We ran HSE on tetragonal scandium nitride Sc2N (I41/amd, #141) and found that its sizes of the largest moments within atomic spheres (Sc) is 0.18 μB.
We ran HSE on tetragonal Ba4Sb2O (I4mm, #107) and found that its electronic permittivity is 7.63, its refractive index is 2.76, its birefringence is 0.069, its reflectance below the gap is 0.219 and its electronic polarisability is 41.4 Å³ per formula unit.
When monoclinic V2W2Mo3 intermetallic (C2/m, #12) is calculated with LDA, the density of states within about 0.2 eV of the Fermi level is 0.513 states/eV per atom.
We ran HSE on tetragonal Ba2SeH2 (I4/mmm, #139) ((100) in-plane biaxial strain of +1%) and found that its computed band gap is 2.87 eV.
We ran r²SCAN on CaGeIrO6 (P-31c) and found that its mean phonon frequency (Ca) is 200 cm-1, its mean phonon frequency (Ge) is 259 cm-1, its mean phonon frequency (Ir) is 203 cm-1 and its mean phonon frequency (O) is 472 cm-1.
When trigonal FrKNaBi intermetallic (P-3m1, #164) (at the lattice parameters of FrKNaSb) is calculated with N12-SX, the computed band gap is 0.18 eV.
When rhombohedral Sc2GeI2 (R-3m, #166) is calculated with HSE, the computed least direct gap is 1.19 eV.
We ran r²SCAN on monoclinic cobalt aluminum silicide CoAl2Si2 (C2/m, #12) and found that its unscreened plasma energy of free electrons is 4.17 eV, its least unscreened plasma energy over polarisations is 3.29 eV, its lowest plasmon is 19.29 eV, its sunlight absorbed by an opaque piece is 45 %, its daylight through a 10 nm film is 18 % and its width of hyperbolic range is 0.00 eV.
When the (112) surface plane of orthorhombic CuGeAsTe (I212121, #24) is calculated with RPBE (remark: relaxed again to a volume 9% larger than its try's), the adsorption energy of C by RPBE is 3.29 eV.
We ran r²SCAN on monoclinic Ti6C3O2 (C2/m, #12) and found that its formation energy is -1.68 eV per atom.
When a Cl_Se center in triclinic niobium selenide Nb2Se9 (P-1, #2) (most favourable growth environment for this defect, position 2i, (x, y, z) = (0.23, 0.43, 0.09)) is calculated with r2SCAN+rVV10 with HSE06 band edges (remark: further charges may be stable), the formation energy with Fermi level in mid gap is 0.21 eV.
We ran r2SCAN+SOC on tetragonal BeAg2GeSe4 (I-4, #82) (remark: The undoped crystal's own electrons and holes change the coefficient by 10 μV/K or more up to 10¹⁸ per cm³ at 900 K, and the second set's often at heavier doping and lower temperature too. Those values hang on the gap, and on giving electrons and holes the same relaxation time. r2SCAN usually makes a gap too narrow. HSE06 gives these bands a gap of 1.63 eV) and found that its undoped conductivity over relaxation time (a, 600 K) is 0.00011 ×10¹⁸ per Ω m s, its undoped conductivity over relaxation time (a, 900 K) is 0.0081 ×10¹⁸ per Ω m s, its undoped conductivity over relaxation time (c, 600 K) is 0.00012 ×10¹⁸ per Ω m s and its undoped conductivity over relaxation time (c, 900 K) is 0.0078 ×10¹⁸ per Ω m s.